WBe2 (331) (No. 227) by r2SCAN => surface energy γ 3.72 J m⁻²
Ba2Pd5Ag5 (No. 47) by r2SCAN => real part of the dielectric function at 633 nm -0.44, dielectric loss factor ε″ at 633 nm wavelength 23
NbVMo4 (P4/mmm) by r2SCAN => stiffness coefficient c11 442 GPa, stiffness coefficient c12 144 GPa, stiffness coefficient c13 148 GPa, stiffness coefficient c33 427 GPa, stiffness coefficient c44 77.2 GPa, stiffness coefficient c66 81.7 GPa
SrMgRh2Ge2 (No. 99) by r2SCAN => absorption cross section per particle volume (C_abs/V) for a small sphere immersed in water, 400 to 700 nm 19 μm²/μm³, absorption cross section per particle volume (C_abs/V) for a small sphere immersed in water, 700 to 1350 nm 6.5 μm²/μm³
Ca3NiIn3Si2 (No. 189) by r2SCAN => first-neighbor distance r(Ni–In) 2.79 Å, first-neighbor distance r(In–Si) 2.80 Å, first-neighbor distance r(Ca–Ni) 3.00 Å
Na2Sr(CO3)2 (R-3) by r2SCAN => me* (DOS) 0.62 m_0, conduction band effective density of states Nc at 300 K 1.2e+19 cm⁻³, energy offset of the second conduction band from the first 0.49 eV, hole effective mass 6.7 m_0, mh* (DOS) 13 m_0, NV (300 K) 1.2e+21 cm⁻³
Pt4Au2Si7 (C2/m) by r2SCAN => free-carrier plasma frequency 3.57 eV, RMS Fermi velocity 7.05 ×10⁵ m/s, λ × ρ0 29.5 ×10⁻¹⁶ Ω m², plasma frequency along the direction where it is lowest 1.54 eV, largest principal plasma frequency 5.36 eV, ρλ product along the best axis 13.8 ×10⁻¹⁶ Ω m²
Mn2Si2O7 (Cmcm) by r2SCAN+U => B0 97 GPa